r²SCAN predicts that Sc6P2S (space group P21/c) has a modulus of rigidity of 46.5 GPa, an E-modulus of 117 GPa, a Poisson's ratio σ of 0.25, a theoretical density of 3.36 g/cm3, an incompressibility K of 73.9 GPa and an AU of 1.3.